DFT results

Co2P2SeS (space group #4); LDA+U; conventional cell volume 157.7 Å³; number of formula units Z 2
Zr2NC (space group R-3m); DFT (PBEsol); conventional cell volume (hexagonal axes) 147.3 Å³; number of formula units Z 3
Cd4As2Br3 (space group #205); RPBE; conventional cell volume 2316 Å³; number of formula units Z 8
MgH2SO5 (space group C2/c); DFT (PBEsol); conventional cell volume 357.6 Å³; number of formula units Z 4